Simulation summary

When melt-quenched amorphous HfO<sub>2</sub>–Ta<sub>2</sub>O<sub>5</sub>–GeO<sub>2</sub> (50.3 mol% HfO<sub>2</sub>, 22.7 mol% Ta<sub>2</sub>O<sub>5</sub>, 27 mol% GeO<sub>2</sub>) is calculated with r²SCAN+rVV10 (remark: a learned potential made the glass; this method failed its lab check; its conductivities tend to be low), the vibrational thermal conductivity at 600 K in the Allen–Feldman model is 0.822 W m⁻¹ K⁻¹. We ran r²SCAN+rVV10 on melt-quenched amorphous SiO<sub>1.04</sub>N<sub>0.64</sub> (remark: a learned potential made the glass; the cells have voids; this method failed its lab check; its conductivities tend to be low) and found that its vibrational thermal conductivity at 100 K in the Allen–Feldman model is 0.454 W m⁻¹ K⁻¹, its vibrational thermal conductivity at 150 K in the Allen–Feldman model is 0.696 W m⁻¹ K⁻¹, its vibrational thermal conductivity at 200 K in the Allen–Feldman model is 0.876 W m⁻¹ K⁻¹, its vibrational thermal conductivity at 250 K in the Allen–Feldman model is 1.01 W m⁻¹ K⁻¹, its vibrational thermal conductivity at 400 K in the Allen–Feldman model is 1.25 W m⁻¹ K⁻¹ and its vibrational thermal conductivity at 500 K in the Allen–Feldman model is 1.34 W m⁻¹ K⁻¹. When amorphous Al47Si21Hf19Ti13 oxide is calculated with r²SCAN+rVV10 (remark: a learned potential made the glass; this method failed its lab check; its conductivities tend to be low), the vibrational thermal conductivity at 600 K in the Allen–Feldman model is 1.15 W m⁻¹ K⁻¹. When melt-quenched amorphous Al<sub>2</sub>O<sub>3</sub>–TiO<sub>2</sub>–HfO<sub>2</sub> (62.6 mol% Al<sub>2</sub>O<sub>3</sub>, 22.8 mol% TiO<sub>2</sub>, 14.6 mol% HfO<sub>2</sub>) is calculated with r²SCAN+rVV10 (remark: a learned potential made the glass; this method failed its lab check; its conductivities tend to be low), the vibrational thermal conductivity at 600 K in the Allen–Feldman model is 1.61 W m⁻¹ K⁻¹.